Calculated properties

[DFT (r2SCAN)] zincblende BeSe, temperature: 600 K: median heat-carrier MFP = 66 nm, v_median of heat-carrying phonons = 3.1 km/s, median relaxation time of heat-carrying phonons = 20 ps
[DFT (r2SCAN)] tetragonal AgAl₄GaS₈ (#111), temperature: 300 K: median heat-carrier MFP = 17 nm, v_median of heat-carrying phonons = 2.1 km/s, median relaxation time of heat-carrying phonons = 8.3 ps
[r2SCAN+rVV10] triclinic CrGa₂S₄ (#2), temperature: 600 K: median heat-carrier MFP = 17 nm, v_median of heat-carrying phonons = 2.5 km/s, median relaxation time of heat-carrying phonons = 6.0 ps
[DFT (r2SCAN)] Cs2Co3S4 (Ibam), at 300 K: median heat-carrier MFP = 16 nm, v_median of heat-carrying phonons = 1.8 km/s, median relaxation time of heat-carrying phonons = 9.5 ps
[DFT (r2SCAN)] orthorhombic BeSe₂Zn (#33), temperature: 300 K: median heat-carrier MFP = 170 nm, v_median of heat-carrying phonons = 2.5 km/s, median relaxation time of heat-carrying phonons = 61 ps
[r2SCAN+rVV10] triclinic AlGaSe₃TeZn (#1), temperature: 600 K: median heat-carrier MFP = 51 nm, v_median of heat-carrying phonons = 2.2 km/s, median relaxation time of heat-carrying phonons = 21 ps
[r2SCAN+rVV10] In2Te3 (Imm2), at 600 K: median heat-carrier MFP = 6.7 nm, v_median of heat-carrying phonons = 1.2 km/s, median relaxation time of heat-carrying phonons = 6.2 ps
[DFT (r2SCAN)] orthorhombic BO₄ScSr (#62), temperature: 600 K: median heat-carrier MFP = 9.0 nm, v_median of heat-carrying phonons = 3.1 km/s, median relaxation time of heat-carrying phonons = 3.0 ps
[DFT (r2SCAN)] tetragonal Cu₂HgS₄Sn (#121), temperature: 300 K: median heat-carrier MFP = 29 nm, v_median of heat-carrying phonons = 1.9 km/s, median relaxation time of heat-carrying phonons = 17 ps
[r2SCAN+rVV10] rhombohedral GeSb₂Te₄ (#160), temperature: 300 K: median heat-carrier MFP = 11 nm, v_median of heat-carrying phonons = 1.3 km/s, median relaxation time of heat-carrying phonons = 8.1 ps
[r2SCAN+U] rhombohedral CoO₃Sn (#161), temperature: 600 K: median heat-carrier MFP = 32 nm, v_median of heat-carrying phonons = 3.4 km/s, median relaxation time of heat-carrying phonons = 8.6 ps
[r2SCAN+U] trigonal F₆NiPt (#163), temperature: 300 K: median heat-carrier MFP = 35 nm, v_median of heat-carrying phonons = 2.3 km/s, median relaxation time of heat-carrying phonons = 15 ps
[DFT (r2SCAN)] β-Si₂W, temperature: 300 K: median heat-carrier MFP = 73 nm, v_median of heat-carrying phonons = 3.7 km/s, median relaxation time of heat-carrying phonons = 17 ps
[r2SCAN+rVV10] 2H-AsIn, temperature: 300 K: median heat-carrier MFP = 370 nm, v_median of heat-carrying phonons = 2.0 km/s, median relaxation time of heat-carrying phonons = 180 ps
[r2SCAN+rVV10] monoclinic P₂Se₆TbTl (#4), temperature: 300 K: median heat-carrier MFP = 37 nm, v_median of heat-carrying phonons = 1.5 km/s, median relaxation time of heat-carrying phonons = 21 ps
[DFT (r2SCAN)] winstanleyite (O₈Te₃Ti), temperature: 300 K: median heat-carrier MFP = 4.3 nm, v_median of heat-carrying phonons = 2.0 km/s, median relaxation time of heat-carrying phonons = 2.2 ps
[r2SCAN+rVV10] tetragonal BiFMgO₂ (#99), temperature: 600 K: median heat-carrier MFP = 20 nm, v_median of heat-carrying phonons = 2.4 km/s, median relaxation time of heat-carrying phonons = 8.3 ps
[r2SCAN+rVV10] monoclinic Ba₂Cd₂Sb₃ (#12), temperature: 300 K: median heat-carrier MFP = 31 nm, v_median of heat-carrying phonons = 1.7 km/s, median relaxation time of heat-carrying phonons = 17 ps
[DFT (r2SCAN)] cubic Cr₄GaSe₈ (#216), temperature: 300 K: median heat-carrier MFP = 71 nm, v_median of heat-carrying phonons = 2.1 km/s, median relaxation time of heat-carrying phonons = 33 ps
[DFT (r2SCAN)] monoclinic BaGa₂Ge₂O₈ (#14), temperature: 300 K: median heat-carrier MFP = 45 nm, v_median of heat-carrying phonons = 2.2 km/s, median relaxation time of heat-carrying phonons = 16 ps
[DFT (r2SCAN)] cubic Ca₈N₄S (#216), temperature: 600 K: median heat-carrier MFP = 15 nm, v_median of heat-carrying phonons = 3.3 km/s, median relaxation time of heat-carrying phonons = 4.1 ps
[DFT (r2SCAN)] orthorhombic AgNa₃S₂ (#72), temperature: 300 K: median heat-carrier MFP = 22 nm, v_median of heat-carrying phonons = 1.9 km/s, median relaxation time of heat-carrying phonons = 12 ps
[DFT (r2SCAN)] hexagonal AlCe₃FeS₇ (#173), temperature: 300 K: median heat-carrier MFP = 9.5 nm, v_median of heat-carrying phonons = 2.2 km/s, median relaxation time of heat-carrying phonons = 4.0 ps
[DFT (r2SCAN)] tetragonal AlCuS₄Zn₂ (#121), temperature: 300 K: median heat-carrier MFP = 270 nm, v_median of heat-carrying phonons = 3.0 km/s, median relaxation time of heat-carrying phonons = 80 ps